cubic MnZn (Pm3̄m, cubic); PET-OMat-S (machine-learned potential); volume of the unit cell (2 atoms): 27.22 Å³
chalcopyrite silver aluminum selenide; PBEsol+D3(BJ); cell volume V (Z = 4): 373.8 Å³
trigonal Cd₂Sb₂Yb (P3̄m1, trigonal); r2SCAN; volume of the unit cell (5 atoms): 142.2 Å³
Lu3S4 (Cmmm); r2SCAN; cell volume: 311.9 Å³; number of atoms in the cell: 14
rhombohedral Co₇Mn₂Sc₃ (R3̄m, rhombohedral); r2SCAN; cell volume (hexagonal axes): 497.5 Å³; number of atoms in the cell: 36
trigonal Ca₁₀Mn₂N₇ (P3̄m1, trigonal); r2SCAN; unit cell volume (Z = 1): 380.0 Å³
ZrWSn2Se3S5 (P1); PBEsol; cell volume: 287.8 Å³; number of atoms in the cell: 12; volume per atom: 23.98 Å³
tetragonal PbTiO3 (P4mm); SCAN (remark: doubtful: it relaxed to a cell whose proportions differ from the given one's by over 8%); unit-cell volume (Z = 1): 65.53 Å³; volume per atom: 13.11 Å³